HfTi2Sn in Pmmm by rev-vdW-DF2 → unit cell volume (Z = 1) 77.96 Å³
Ag2HgGeS4 in I-42m by MS2 → conventional cell volume (16 atoms) 370.2 Å³
NaLaO2 in I41/amd by PBE → unit cell volume (Z = 4) 266.7 Å³
Ga2InB3As6 in P3m1 by LDA → cell volume V (12 atoms) 198.0 Å³
ordered Si0.5Sn0.5 in R-3m by r2SCAN → volume of the unit cell (hexagonal axes) 652.9 Å³, number of atoms in the cell 24
NaCl-type AgF by r2SCAN → conventional cell volume 119.2 Å³, number of atoms in the cell 8, volume per atom 14.90 Å³
Lu2Sc2CS3 in Cmmm by PET-OMAD-S (machine-learned potential) → cell volume 271.9 Å³, number of formula units Z 2, volume per atom 16.99 Å³
K2CdGe in Cmcm by LDA → unit cell volume (16 atoms) 484.2 Å³, volume per atom 30.26 Å³
Sn(NH3)Br2 in Cm by r2SCAN+rVV10 → conventional cell volume 260.4 Å³, number of atoms in the cell 14, volume per atom 18.60 Å³
CaPbScIn in F-43m by r2SCAN → volume of the conventional unit cell 418.7 Å³, number of formula units Z 4
Sr3AsP in Pmmn by r2SCAN → unit cell volume 323.3 Å³, number of formula units Z 2
ReCoCu2AuGe in P21/m by r2SCAN → cell volume V 659.5 Å³, number of formula units Z 8
VF2 in P42/mnm by MACE-MPA-0 (machine-learned potential) → unit cell volume 78.14 Å³, number of atoms in the cell 6
LuB3C3 in Pm-3n by r2SCAN → cell volume V 108.5 Å³, number of formula units Z 2
NpTcB4 in Pbam by r2SCAN → unit-cell volume 249.6 Å³, number of formula units Z 4
YAg8 in I4/mmm by PET-OMat-S (machine-learned potential) → volume of the conventional unit cell (Z = 2) 343.1 Å³
W2MoCr in Fm-3m by r2SCAN → volume of the unit cell 236.4 Å³, number of formula units Z 4
PtCd3 in P4/mmm by BEEF-vdW → unit cell volume 82.41 Å³, number of formula units Z 1
Cd2SbBr in P3m1 by PBEsol → unit cell volume 136.2 Å³, number of atoms in the cell 4, volume per atom 34.05 Å³
In3Ag2Co2Sb3 in P3m1 by rev-vdW-DF2 → conventional cell volume (10 atoms) 221.2 Å³
PtNi3Ge4 in R3 by MACE-MPA-0 (machine-learned potential) → cell volume V (hexagonal axes, Z = 3) 333.4 Å³
Zr3VMoC5 in Cm by HSE06 → cell volume V (20 atoms) 228.2 Å³, volume per atom 11.41 Å³
K2TlTaSe4 in I-42m by MACE-MPA-0 (machine-learned potential) → unit cell volume 522.8 Å³, number of formula units Z 2
Sc2Se2Te in Immm by AM05 → unit-cell volume 262.3 Å³, number of atoms in the cell 10